Computed values

Crystal	Space group	Functional	Result
ZrCrFe intermetallic	C2/m	r2SCAN	mean atoms-in-molecules (AIM) basin volume for Zr 15.1 Å^3; mean atoms-in-molecules (AIM) basin volume for Cr 15.1 Å^3; mean atoms-in-molecules (AIM) basin volume for Fe 16.6 Å^3
NbPd14Sb (niobium palladium antimonide)	P4/mmm	r2SCAN	mean atoms-in-molecules (AIM) basin volume for Nb 12.6 Å^3; mean atoms-in-molecules (AIM) basin volume for Pd 15.5 Å^3; mean atoms-in-molecules (AIM) basin volume for Sb 16.0 Å^3
Nb3Cr8Al intermetallic	R3m	r2SCAN	mean atoms-in-molecules (AIM) basin volume for Nb 14.8 Å^3; mean atoms-in-molecules (AIM) basin volume for Cr 13.3 Å^3; mean atoms-in-molecules (AIM) basin volume for Al 10.5 Å^3
Mg4RhAu2 intermetallic	R-3m	r2SCAN	mean atoms-in-molecules (AIM) basin volume for Mg 6.3 Å^3; mean atoms-in-molecules (AIM) basin volume for Rh 25.6 Å^3; mean atoms-in-molecules (AIM) basin volume for Au 38.4 Å^3
KY2Ti2O5S2	P4/mmm	r2SCAN	mean atoms-in-molecules (AIM) basin volume for K 21.3 Å^3; mean atoms-in-molecules (AIM) basin volume for Y 13.1 Å^3; mean atoms-in-molecules (AIM) basin volume for Ti 8.3 Å^3; mean atoms-in-molecules (AIM) basin volume for O 14.8 Å^3; mean atoms-in-molecules (AIM) basin volume for S 32.1 Å^3
Tb2Fe12P7 (terbium iron phosphide)	Pm	r2SCAN	mean atoms-in-molecules (AIM) basin volume for Tb 14.8 Å^3; mean atoms-in-molecules (AIM) basin volume for Fe 10.8 Å^3; mean atoms-in-molecules (AIM) basin volume for P 15.9 Å^3
Ca3Ge5 (calcium germanide)	P-62m	r2SCAN	mean atoms-in-molecules (AIM) basin volume for Ca 14.7 Å^3; mean atoms-in-molecules (AIM) basin volume for Ge 28.8 Å^3
Tl2CaFeCl6 (thallium calcium iron chloride)	P2_1/c	r2SCAN+U+rVV10	mean atoms-in-molecules (AIM) basin volume for Tl 30.7 Å^3; mean atoms-in-molecules (AIM) basin volume for Ca 12.7 Å^3; mean atoms-in-molecules (AIM) basin volume for Fe 10.8 Å^3; mean atoms-in-molecules (AIM) basin volume for Cl 29.4 Å^3